Simulation summary

Crystal & Symmetry & Theory & Remark & Result \\
\hline
cubic MnRh & Pm$\bar{3}$m, #221 & PET-OMat-S (machine-learned potential) & - & unit cell volume 27.80 Å³; number of atoms in the cell 2 \\
tetragonal In$_5$Ga$_2$AlAs$_8$ & I$\bar{4}$m2, #119 & HSE06 hybrid DFT & - & unit cell volume 841.3 Å³; number of formula units Z 2; volume per atom 26.29 Å³ \\
rhombohedral Lu$_2$AgC & R$\bar{3}$m, #166 & mBEEF & - & conventional cell volume (hexagonal axes) 228.7 Å³; number of formula units Z 3; volume per atom 19.06 Å³ \\
hexagonal MgPd$_5$ & P$\bar{6}$2m, #189 & r2SCAN+rVV10 & - & unit cell volume (6 atoms) 89.55 Å³ \\
δ-MoN & P6$_3$mc, #186 & vdW-DF2 & - & unit cell volume (16 atoms) 174.2 Å³ \\
tetragonal AgZn$_2$BS$_4$ & P$\bar{4}$2m, #111 & r2SCANh & - & volume of the conventional unit cell (Z = 1) 144.2 Å³ \\
monoclinic KRbAuBr$_3$Cl & Pm, #6 & DFT (PBEsol) & - & unit cell volume (7 atoms) 235.3 Å³ \\
Al2Ni & Immm & MACE-MPA-0 (machine-learned potential) & doubtful & cell volume V 79.74 Å³; number of atoms in the cell 6 \\